DFT results

formula, space group, method, remark, result
Li6NI2Br, "I4/m, no. 87", r2SCAN, -, average volume of lithium atoms by Bader partitioning 4.0 Å^3; average volume of nitrogen atoms by Bader partitioning 29.3 Å^3; average volume of iodine atoms by Bader partitioning 52.0 Å^3; average volume of bromine atoms by Bader partitioning 40.5 Å^3
copper gallium germanide (Cu12GaGe3), "P4/mmm, no. 123", r2SCAN, -, CIE 1976 lightness 90; a* (CIELAB colour) -1; b* (CIELAB color) 27; C* value in CIELAB color space 27
intermetallic Sc2CuGa3, "P3m1, no. 156", PET-OMat-S (machine-learned potential), -, formation energy from the elements -0.56 eV atom⁻¹
Ni2Si/Si(111) interface, -, r2SCAN, -, interface energy 0.511 J m-2
Zr2AsSe6, "C2/m, no. 12", r2SCAN+rVV10, -, "ε″ (interband, 0.5 eV) 11; ε″ (interband, 0.75 eV) 8.1; ε″ (interband, 1 eV) 4.5; ε″ (interband, 1.25 eV) 2.9; ε″ (interband, 1.5 eV) 8.7; ε″ (interband, 2 eV) 7.9"
Ba3Rh(CN)3, "P63/m, no. 176", r2SCAN + SOC, "The undoped crystal's own electrons and holes change the coefficient by 10 μV/K or more up to 10¹⁹ per cm³ at 600 K and up to 10²⁰ at 900 K, and the second set's often at heavier doping and lower temperature too. Those values, of which some even have their sign reversed, hang on the gap, and on giving electrons and holes the same relaxation time. r2SCAN usually makes a gap too narrow. HSE06 gives these bands a gap of 0.97 eV", intrinsic thermopower at 300 K with a scattering rate proportional to the density of states -900 μV K⁻¹; intrinsic thermopower at 600 K with a scattering rate proportional to the density of states -464 μV K⁻¹; intrinsic thermopower at 900 K with a scattering rate proportional to the density of states -319 μV K⁻¹
Ba2Pt2Ag, Immm, r2SCAN, -, average QTAIM charge of Ba 1.23 e; average QTAIM charge of Pt -1.06 e; average QTAIM charge of Ag -0.32 e
sodium magnesium vanadium oxide (NaMg2V3O10), "P-1, no. 2", HSE06, -, calculated energy gap 4.44 eV